DFT results

## Co2BeSi (space group Fm-3m, no. 225)
GGA-PBEsol results
unit cell volume (Z = 4): 149.3 Å³

## NbZr2O6 (space group P-3m1, no. 164)
MACE-MPA-0 (machine-learned potential) results
unit-cell volume: 100.1 Å³
number of formula units Z: 1
volume per atom: 11.12 Å³

## Al2HfTe5 (space group C2/m, no. 12)
r2SCAN+rVV10 results
cell volume: 5214 Å³
number of formula units Z: 20

## BaSb2O6 (barium antimonate) (space group P-31m, no. 162)
HSE06 results
volume of the unit cell (9 atoms): 141.8 Å³

## PdZr7W16O64 (space group R3, no. 146)
r²SCAN results
volume of the conventional unit cell (hexagonal axes, Z = 3): 4594 Å³

## IrCu3Al4 (space group P4/mmm, no. 123)
GGA-PBEsol results
unit cell volume (8 atoms): 104.0 Å³
volume per atom: 13.00 Å³

## TaSi4C5 (space group R3m)
PET-OMat-S (machine-learned potential) results
cell volume (hexagonal axes): 336.9 Å³
number of formula units Z: 3

## Zr2Nb2Rh (space group I4/mmm, no. 139)
r²SCAN results
conventional cell volume (Z = 2): 186.8 Å³

## Th5BBi3 (space group P6_3/mcm, no. 193)
r2SCAN+rVV10 results
unit-cell volume: 510.7 Å³
number of formula units Z: 2

## MgZn2Te3 (space group P3m1, no. 156)
r2SCAN+rVV10 results
volume of the unit cell (Z = 1): 178.8 Å³

## matlockite-type yttrium oxychloride
GGA-PBEsol results
volume of the unit cell (Z = 2): 98.33 Å³

## C11b niobium disilicide
MACE-MPA-0 (machine-learned potential) results
volume of the conventional unit cell (6 atoms): 88.31 Å³

## RbKCaH4 (space group I4mm, no. 107)
rev-vdW-DF2 results
unit-cell volume: 281.3 Å³
number of formula units Z: 2
volume per atom: 20.09 Å³

## SnPtS4 (space group C2/m, no. 12)
rev-vdW-DF2 results
conventional cell volume (Z = 2): 250.9 Å³
volume per atom: 20.91 Å³

## Y2SbO2 (space group P-3m1, no. 164)
r2SCAN+rVV10 results
unit cell volume: 94.20 Å³
number of atoms in the cell: 5

## SiCH6 (space group R3, no. 146)
r2SCAN+D4 results
unit cell volume (hexagonal axes, Z = 3): 269.5 Å³

## half-Heusler CoMnSb
GGA-PBE results
unit-cell volume: 197.1 Å³
number of formula units Z: 4

## Cu2Mg(PO4)2 (space group P-1)
r2SCAN+U results
unit cell volume (13 atoms): 139.8 Å³
volume per atom: 10.75 Å³

## HfTiNbN3 (space group Imm2, no. 44)
PET-OMat-S (machine-learned potential) results
unit cell volume: 130.2 Å³
number of atoms in the cell: 12

## Au2GaSn2 (space group Cmc2_1, no. 36)
r²SCAN results
volume of the unit cell: 481.7 Å³
number of formula units Z: 4

## Li3Fe5S8 (space group P-42m, no. 111)
r2SCAN+rVV10 results
unit cell volume (16 atoms): 308.5 Å³
volume per atom: 19.28 Å³

## tetragonal TlInSe2 (space group I4/mcm)
PET-OMAD-S (machine-learned potential) results
cell volume (Z = 4): 434.1 Å³

## rocksalt calcium sulfide
PBE+D4 results
conventional cell volume: 181.5 Å³
number of atoms in the cell: 8

## ZrGe (zirconium monogermanide) (space group Fm-3m, no. 225)
r²SCAN results
cell volume V (Z = 4): 163.8 Å³

## Sn2GeTeSe3 (space group Cm, no. 8)
HISS+SOC results
remark: doubtful: it relaxed to a cell whose proportions differ from the given one's by over 8%
volume of the conventional unit cell: 394.8 Å³
number of atoms in the cell: 14

## Fe2NiSi (space group P4/mmm, no. 123)
MS1 results
unit cell volume (Z = 1): 43.87 Å³
volume per atom: 10.97 Å³

## hcp copper
LDA results
unit cell volume (2 atoms): 22.23 Å³

## NbTcB2 (space group Amm2, no. 38)
r²SCAN results
volume of the conventional unit cell: 84.40 Å³
number of atoms in the cell: 8

## Mg4ZnCd3Ga4 (space group P-43m, no. 215)
HSEsol results
cell volume: 253.1 Å³
number of formula units Z: 1

## HfTiNi2Ir4 (space group I4/mmm, no. 139)
r²SCAN results
conventional cell volume: 223.7 Å³
number of formula units Z: 2
volume per atom: 13.98 Å³

## Rb2HfCl4Br2 (space group I4/m, no. 87)
HSE06 results
volume of the conventional unit cell (Z = 2): 602.8 Å³

## La2CoHfO6 (space group P4/mmm)
GGA-PBEsol results
volume of the unit cell (Z = 1): 124.2 Å³